Formula & Symmetry & Case & Method & Adsorption energy of whole CH4 in r2SCAN [eV] \\
\hline
Er3Cu3Sb4 & I-43d & (110) surface & r2SCAN & -0.38 \\
Nd$_2$NiGe$_3$ & #44 & (112) slab & r2SCAN & -0.20 \\
Ga$_2$Ti$_7$O$_6$ & #12 & (20-1) slab & r2SCAN & -0.14 \\